First-principles data

r²SCAN+rVV10 run on TcCl4 (Pbca, No. 61), calculated at 300 K finished: median mean free path of heat carriers = 12 nm, v_median of heat-carrying phonons = 1.5 km/s, median relaxation time τ of the heat carriers = 8.5 ps
r²SCAN+rVV10 run on CuSn2As3 (Cc, No. 9), calculated at 300 K finished: median mean free path of heat carriers = 180 nm, v_median of heat-carrying phonons = 2.1 km/s, median relaxation time τ of the heat carriers = 85 ps
DFT-r2SCAN run on Co5PtS8 (F-43m, No. 216), calculated at 300 K finished: median mean free path of heat carriers = 82 nm, v_median of heat-carrying phonons = 2.6 km/s, median relaxation time τ of the heat carriers = 25 ps
DFT-r2SCAN run on SrAlTaO5 (C2/c, No. 15), calculated at 600 K finished: median mean free path of heat carriers = 5.4 nm, v_median of heat-carrying phonons = 2.9 km/s, median relaxation time τ of the heat carriers = 2.0 ps
DFT-r2SCAN run on Na2BaCuV2O8 (C2/c), at 300 K finished: median mean free path of heat carriers = 14 nm, v_median of heat-carrying phonons = 2.3 km/s, median relaxation time τ of the heat carriers = 5.7 ps
DFT-r2SCAN run on SnTa2O6 (C2/c, No. 15), calculated at 600 K finished: median mean free path of heat carriers = 4.8 nm, v_median of heat-carrying phonons = 2.5 km/s, median relaxation time τ of the heat carriers = 2.4 ps
r²SCAN+rVV10 run on Ba2ZnSe3 (Pnma), at 600 K finished: median mean free path of heat carriers = 11 nm, v_median of heat-carrying phonons = 1.8 km/s, median relaxation time τ of the heat carriers = 5.7 ps
DFT-r2SCAN run on KBiW2O8 (C2/c), at 600 K finished: median mean free path of heat carriers = 0.84 nm, v_median of heat-carrying phonons = 1.8 km/s, median relaxation time τ of the heat carriers = 0.76 ps
DFT-r2SCAN run on SrRuO4 (I4_1/amd, No. 141), calculated at 300 K finished: median mean free path of heat carriers = 14 nm, v_median of heat-carrying phonons = 2.7 km/s, median relaxation time τ of the heat carriers = 5.3 ps
DFT-r2SCAN run on L10 FePt (P4/mmm), at 600 K finished: median mean free path of heat carriers = 6.9 nm, v_median of heat-carrying phonons = 2.3 km/s, median relaxation time τ of the heat carriers = 2.6 ps
r²SCAN+rVV10 run on K2CoS2 (Ibam, No. 72), calculated at 300 K finished: median mean free path of heat carriers = 15 nm, v_median of heat-carrying phonons = 2.1 km/s, median relaxation time τ of the heat carriers = 5.4 ps
DFT-r2SCAN run on Sr4Zr4O11 (Pm, No. 6), calculated at 300 K finished: median mean free path of heat carriers = 13 nm, v_median of heat-carrying phonons = 3.0 km/s, median relaxation time τ of the heat carriers = 4.2 ps
r²SCAN+rVV10 run on NbO2I (Pnma), at 600 K finished: median mean free path of heat carriers = 9.4 nm, v_median of heat-carrying phonons = 2.4 km/s, median relaxation time τ of the heat carriers = 4.9 ps
DFT-r2SCAN run on BiIn2TaO8 (Cmmm, No. 65), calculated at 600 K finished: median mean free path of heat carriers = 11 nm, v_median of heat-carrying phonons = 2.9 km/s, median relaxation time τ of the heat carriers = 3.7 ps
DFT-r2SCAN run on CaIn2S4 (Cccm, No. 66), calculated at 300 K finished: median mean free path of heat carriers = 12 nm, v_median of heat-carrying phonons = 2.1 km/s, median relaxation time τ of the heat carriers = 5.4 ps
DFT-r2SCAN run on double perovskite Cs2NaYF6, calculated at 300 K finished: median mean free path of heat carriers = 10 nm, v_median of heat-carrying phonons = 1.9 km/s, median relaxation time τ of the heat carriers = 4.3 ps